DFT results

crystal & space group & theory & ΔEf [eV/atom] \\
\hline
KAgTcBr6 & No. 163 & r²SCAN+rVV10 & -0.84 \\